First-principles data

We ran PBEsol+DMFT on ordered Ti0.5Hf0.5Zn2 in F-43m, no. 216 (on the lattice of TiNbZn4) and found that its electronic heat capacity coefficient is 16.242 mJ/(mol K²).

We ran PBEsol+DMFT on MgTaCo2 in P4/mmm (-0.8% biaxial strain in the (001) plane) and found that its electronic heat capacity coefficient is 13.628 mJ/(mol K²).

When TiMnPtIn in F-43m (on the lattice of TiMnPtAl) is calculated with PBEsol+DMFT, the electronic heat capacity coefficient is 1.996 mJ/(mol K²).

We ran PBEsol+DMFT on ZnOsPd6 in P4/mmm, no. 123 and found that its electronic heat capacity coefficient is 16.696 mJ/(mol K²).

We ran PBEsol+DMFT on Ti2CoPd2Si4 in P-3m1, no. 164 (-0.8% uniaxial strain along [11-20]) and found that its electronic heat capacity coefficient is 18.657 mJ/(mol K²).

We ran PBEsol+DMFT on Cr6AlP in Pm-3, no. 200 and found that its electronic heat capacity coefficient is 13.672 mJ/(mol K²).

We ran PBEsol+DMFT on La2AgNiSb2 in P-6m2, no. 187 and found that its electronic heat capacity coefficient is 14.454 mJ/(mol K²).

We ran PBEsol+DMFT on WRuCoNi in Pmmm, no. 47 (+2% biaxial strain in the (001) plane) and found that its electronic heat capacity coefficient is 17.316 mJ/(mol K²).

When RbCrTeO6 in P312, no. 149 (at 5 GPa) is calculated with PBEsol+DMFT, the electronic heat capacity coefficient is 43.227 mJ/(mol K²).

We ran PBEsol+DMFT on ZnPt4Ni2Pd2 in Imm2, no. 44 (on the lattice of MgPt4Ni2Pd2) and found that its electronic heat capacity coefficient is 43.812 mJ/(mol K²).

When Ta2Ti3C2N3 in P3m1 (on the lattice of Ta2Mo3C2N3) is calculated with PBEsol+DMFT, the electronic heat capacity coefficient is 21.72 mJ/(mol K²).

We ran PBEsol+DMFT on the (110) surface of Ti3VFe4 in P4/mmm (4.1 Å film) (remark: doubtful: the k-mesh, or the interpolation on it, may be too coarse) and found that its electronic heat capacity coefficient is 21.936 mJ/(mol K²).

We ran PBEsol+DMFT on NiAsSe in Pmn21, no. 31 and found that its electronic heat capacity coefficient is 5.634 mJ/(mol K²).

When MoRh5 in Cmmm, no. 65 is calculated with PBEsol+DMFT, the electronic heat capacity coefficient is 13.398 mJ/(mol K²).

When Heusler TiCo2Ge (on the lattice of TiCo2Si) is calculated with PBEsol+DMFT, the electronic heat capacity coefficient is 22.156 mJ/(mol K²).

When VCuGa2 in P4/mmm, no. 123 is calculated with PBEsol+DMFT, the electronic heat capacity coefficient is 3.808 mJ/(mol K²).

When the TbRu2P2(100) surface in I4/mmm, no. 139 (4.0 Å film) is calculated with PBEsol+DMFT, the electronic heat capacity coefficient is 8.900 mJ/(mol K²).

When RuSi in Pnma, no. 62 is calculated with PBEsol+DMFT, the electronic heat capacity coefficient is 3.790 mJ/(mol K²).

When Pd3Au in Cmmm, no. 65 is calculated with PBEsol+DMFT, the electronic heat capacity coefficient is 17.648 mJ/(mol K²).

We ran PBEsol+DMFT on Hf2Ti2Mn3Ir in Pmmm, no. 47 and found that its electronic heat capacity coefficient is 23.096 mJ/(mol K²).

We ran PBEsol+DMFT on NbIn3 in Fmmm, no. 69 and found that its electronic heat capacity coefficient is 2.676 mJ/(mol K²).

When Y3Rh2Ag in P4/mmm, no. 123 (-1.5% biaxial strain in the (001) plane) is calculated with PBEsol+DMFT, the electronic heat capacity coefficient is 8.742 mJ/(mol K²).

When MoW2S8 in P-3m1, no. 164 is calculated with PBEsol+DMFT, the electronic heat capacity coefficient is 17.67 mJ/(mol K²).

When Fe3Al5 in P4/mmm, no. 123 is calculated with PBEsol+DMFT, the electronic heat capacity coefficient is 15.944 mJ/(mol K²).

We ran PBEsol+DMFT on Hf5MoCo4 in P4/mmm, no. 123 (+4.5% shear strain between [100] and [001]) and found that its electronic heat capacity coefficient is 43.10 mJ/(mol K²).

We ran PBEsol+DMFT on ZrNiAs in Cmcm, no. 63 (+0.8% biaxial strain in the (001) plane) and found that its electronic heat capacity coefficient is 6.375 mJ/(mol K²).

We ran PBEsol+DMFT on BaSrNiSbO6 in F-43m, no. 216 and found that its electronic heat capacity coefficient is 10.48 mJ/(mol K²).

When Sc5RuAu4 in P4/mmm, no. 123 is calculated with PBEsol+DMFT, the electronic heat capacity coefficient is 15.62 mJ/(mol K²).

When TaMoN2 in Pmma, no. 51 is calculated with PBEsol+DMFT, the electronic heat capacity coefficient is 4.052 mJ/(mol K²).

When RuAl2 in I4/mmm, no. 139 is calculated with PBEsol+DMFT, the electronic heat capacity coefficient is 0.651 mJ/(mol K²).

We ran PBEsol+DMFT on HfNbAg in P4/nmm and found that its electronic heat capacity coefficient is 6.210 mJ/(mol K²).

We ran PBEsol+DMFT on Zr2Ti2CN3 in R3m, no. 160 and found that its electronic heat capacity coefficient is 7.296 mJ/(mol K²).